NbTa5S8 (No. 6) by r2SCAN meta-GGA => shortest Ta–X distance (X in the first shell) 2.453 Å, largest Ta–ligand distance in the first coordination shell 2.848 Å